We ran ab initio molecular dynamics (r2SCAN, at a learned potential's melting point) on tetragonal YNi3Si3 in I4/mmm and found that its ΔH_fus (AIMD) is 212.8 kJ/mol, its ΔV_fus/V_solid is 9.1 %, its volume of the solid at the calculated melting point from ab initio molecular dynamics is 14.53 Å³/atom, its density ρ in the molten state at the predicted melting temperature (ab initio MD) is 5.23 g/cm3, its average atomic diffusion coefficient in the melt at the calculated melting point (AIMD) is 1.9 10⁻⁵ cm²/s and its electronic DOS at EF of the melt from ab initio molecular dynamics at the calculated melting temperature is 0.50 per eV and atom.
We ran ab initio molecular dynamics (r2SCAN, at a learned potential's melting point) on orthorhombic CaPtGa2 in Cmcm and found that its ΔH_fus (AIMD) is 77.2 kJ/mol, its ΔV_fus/V_solid is 7.3 %, its volume of the solid at the calculated melting point from ab initio molecular dynamics is 20.40 Å³/atom, its density ρ in the molten state at the predicted melting temperature (ab initio MD) is 7.11 g/cm3, its average atomic diffusion coefficient in the melt at the calculated melting point (AIMD) is 0.7 10⁻⁵ cm²/s and its electronic DOS at EF of the melt from ab initio molecular dynamics at the calculated melting temperature is 0.42 per eV and atom.
We ran ab initio molecular dynamics (r2SCAN+rVV10, at a learned potential's melting point) on rhombohedral CaSn2 in R-3m (temperature: melting, phases: both) and found that its ΔH_fus (AIMD) is 46.8 kJ/mol, its ΔV_fus/V_solid is -3.8 %, its density ρ in the molten state at the predicted melting temperature (ab initio MD) is 4.96 g/cm3, its average atomic diffusion coefficient in the melt at the calculated melting point (AIMD) is 0.7 10⁻⁵ cm²/s, its electronic DOS at EF of the melt from ab initio molecular dynamics at the calculated melting temperature is 0.46 per eV and atom and its volume of the solid at the calculated melting point from ab initio molecular dynamics is 32.18 Å³/atom.
When rhombohedral In4Sb3 in R3m (temperature: melting, phases: both) is calculated with ab initio molecular dynamics (r2SCAN+rVV10, at a learned potential's melting point), the ΔH_fus (AIMD) is 97.3 kJ/mol, the ΔV_fus/V_solid is -7.8 %, the density ρ in the molten state at the predicted melting temperature (ab initio MD) is 6.43 g/cm3, the average atomic diffusion coefficient in the melt at the calculated melting point (AIMD) is 1.3 10⁻⁵ cm²/s, the electronic DOS at EF of the melt from ab initio molecular dynamics at the calculated melting temperature is 0.45 per eV and atom and the volume of the solid at the calculated melting point from ab initio molecular dynamics is 32.97 Å³/atom.
We ran ab initio molecular dynamics (r2SCAN, at a learned potential's melting point) on orthorhombic TbCuSi2 in Cmcm and found that its ΔH_fus (AIMD) is 142.0 kJ/mol, its ΔV_fus/V_solid is 10.0 %, its volume of the solid at the calculated melting point from ab initio molecular dynamics is 18.20 Å³/atom, its density ρ in the molten state at the predicted melting temperature (ab initio MD) is 5.78 g/cm3, its average atomic diffusion coefficient in the melt at the calculated melting point (AIMD) is 2.3 10⁻⁵ cm²/s and its electronic DOS at EF of the melt from ab initio molecular dynamics at the calculated melting temperature is 0.43 per eV and atom.
When orthorhombic SrAu2In2 in Pnma is calculated with ab initio molecular dynamics (r2SCAN, at a learned potential's melting point), the ΔH_fus (AIMD) is 77.5 kJ/mol, the ΔV_fus/V_solid is 5.0 %, the volume of the solid at the calculated melting point from ab initio molecular dynamics is 26.25 Å³/atom, the density ρ in the molten state at the predicted melting temperature (ab initio MD) is 8.57 g/cm3, the average atomic diffusion coefficient in the melt at the calculated melting point (AIMD) is 0.9 10⁻⁵ cm²/s and the electronic DOS at EF of the melt from ab initio molecular dynamics at the calculated melting temperature is 0.42 per eV and atom.
When cubic BaCd in Pm-3m is calculated with ab initio molecular dynamics (r2SCAN, at a learned potential's melting point), the ΔH_fus (AIMD) is 25.2 kJ/mol, the ΔV_fus/V_solid is 8.6 %, the volume of the solid at the calculated melting point from ab initio molecular dynamics is 40.64 Å³/atom, the density ρ in the molten state at the predicted melting temperature (ab initio MD) is 4.70 g/cm3, the average atomic diffusion coefficient in the melt at the calculated melting point (AIMD) is 1.8 10⁻⁵ cm²/s and the electronic DOS at EF of the melt from ab initio molecular dynamics at the calculated melting temperature is 1 per eV and atom.
We ran ab initio molecular dynamics (r2SCAN, at a learned potential's melting point) on orthorhombic DyNiGe3 in Cmmm and found that its ΔH_fus (AIMD) is 146.0 kJ/mol, its ΔV_fus/V_solid is 7.3 %, its volume of the solid at the calculated melting point from ab initio molecular dynamics is 18.67 Å³/atom, its density ρ in the molten state at the predicted melting temperature (ab initio MD) is 7.28 g/cm3, its average atomic diffusion coefficient in the melt at the calculated melting point (AIMD) is 1.3 10⁻⁵ cm²/s and its electronic DOS at EF of the melt from ab initio molecular dynamics at the calculated melting temperature is 0.47 per eV and atom.